Calculated properties

With DFT (PBE), we obtain for the scandium fluoride ScF3 in Pm-3m a conventional cell volume of 66.87 Å³ and a number of formula units Z of 1.
Calculations on intermetallic TiVRe2 in Fm-3m with r2SCAN meta-GGA yield a unit cell volume of 229.1 Å³, a number of formula units Z of 4 and a volume per atom of 14.32 Å³.
With DFT (PBEsol), we obtain for intermetallic MnRu5Ga4 in P4/mmm a unit cell volume (10 atoms) of 132.1 Å³.
With DFT-LDA, we obtain for the niobium molybdenum nitride Nb5MoN6 in P-6m2 a volume of the unit cell (12 atoms) of 122.2 Å³.
With r2SCAN meta-GGA, we obtain for InAl2GaP3Sb in P1 a volume of the unit cell of 379.7 Å³ and a number of atoms in the cell of 16.
With HSE06 hybrid DFT, we obtain for the gallium aluminum nitride GaAl3N4 in Pm a cell volume (8 atoms) of 84.96 Å³ and a volume per atom of 10.62 Å³.
Calculations on the strontium titanium oxide Sr3Ti3O8 in P4/mmm with r2SCAN meta-GGA yield a unit cell volume (Z = 1) of 178.1 Å³.
Calculations on the barium indium selenide Ba3In2Se6 in I4/mmm with r2SCAN meta-GGA yield a unit cell volume of 712.4 Å³ and a number of formula units Z of 2.
Calculations on Cu3Au-type MnPd3 with DFT (PBE) yield a volume of the conventional unit cell (4 atoms) of 60.33 Å³.
With PET-OMat-S (machine-learned potential), we obtain for CdSnPBi in R3m a unit cell volume (hexagonal axes) of 394.4 Å³ and a number of atoms in the cell of 12.
Calculations on GeSiO4 in P2221 with vdW-DF3-opt1 yield a volume of the unit cell (12 atoms) of 176.6 Å³ and a volume per atom of 14.72 Å³.
Calculations on CuSbSeTe in C2/m with rev-vdW-DF2 yield a conventional cell volume (16 atoms) of 414.4 Å³.
Calculations on CaCdF4 in P4/mmm with r2SCAN meta-GGA yield a cell volume V of 80.01 Å³, a number of formula units Z of 1 and a volume per atom of 13.33 Å³.
Calculations on L12 LuPt3 in Pm-3m with LAK yield a unit-cell volume of 69.68 Å³, a number of atoms in the cell of 4 and a volume per atom of 17.42 Å³.
Calculations on orthorhombic tridymite (SiO2) in C2221 with MACE-MPA-0 (machine-learned potential) yield a cell volume (24 atoms) of 379.2 Å³.
With rev-vdW-DF2, we obtain for TiTe3 in P21/m a volume of the unit cell (8 atoms) of 231.3 Å³.
Calculations on SrMn(CO3)2 in R32 with r2SCAN+U yield a unit cell volume (hexagonal axes) of 367.2 Å³ and a number of formula units Z of 3.
With PBE+U, we obtain for InCuGa2O4 in P-6m2 a conventional cell volume (Z = 1) of 98.62 Å³.
With N12-SX, we obtain for ZnTa2O6 in P42/mnm a volume of the unit cell (Z = 2) of 209.1 Å³.
With PET-OMat-S (machine-learned potential), we obtain for L10 AgAu a unit cell volume (Z = 1) of 35.61 Å³.
Calculations on CdMg2Zn2SeTe4 in Cm with PET-OMat-S+D3(BJ) (machine-learned potential) yield a cell volume (40 atoms) of 1202 Å³.
With DFT (PBEsol), we obtain for intermetallic TiRhZn in P4mm a volume of the unit cell of 85.51 Å³, a number of formula units Z of 2 and a volume per atom of 14.25 Å³.
Calculations on BaFeRhP2 in I-4m2 with MACE-MPA-0 (machine-learned potential) yield a volume of the conventional unit cell (Z = 2) of 192.9 Å³.
With DFT (PBEsol), we obtain for intermetallic Co4Ni5In in P4/mmm a unit cell volume of 113.7 Å³ and a number of formula units Z of 1.
With DFT (PBEsol), we obtain for wurtzite ZnTe in P63mc a conventional cell volume of 111.8 Å³, a number of atoms in the cell of 4 and a volume per atom of 27.95 Å³.
With r2SCAN meta-GGA, we obtain for Ti3Al5 in Fmm2 a unit cell volume of 520.8 Å³ and a number of atoms in the cell of 32.
Calculations on intermetallic MgAg2 in C2/c with DFT (PBEsol) yield a unit cell volume (12 atoms) of 206.6 Å³.
Calculations on the sodium chromium telluride NaCr2Te4 in R-3m with r2SCAN+rVV10 yield a unit cell volume (hexagonal axes) of 543.7 Å³ and a number of formula units Z of 3.
With r2SCAN meta-GGA, we obtain for the cerium hafnium oxide Ce3HfO8 in Pm-3m a volume of the unit cell of 152.6 Å³, a number of atoms in the cell of 12 and a volume per atom of 12.72 Å³.
With MACE-MPA-0 (machine-learned potential), we obtain for rock-salt GeS in Fm-3m a unit cell volume of 162.5 Å³, a number of atoms in the cell of 8 and a volume per atom of 20.31 Å³.
Calculations on rock-salt MgSe in Fm-3m with r2SCAN+D3(BJ) yield a cell volume of 159.8 Å³ and a number of atoms in the cell of 8.
With DFT (PBEsol), we obtain for SnGeSe4 in P-421m a cell volume V of 303.1 Å³, a number of formula units Z of 2 and a volume per atom of 25.26 Å³.